| Crystal | Symmetry | Functional | Largest local spin moment inside an atomic sphere, neglecting 4f moments [Bohr magnetons] |
|---|---|---|---|
| HoCr2Si2 | I4/mmm | r2SCAN | 2.83 |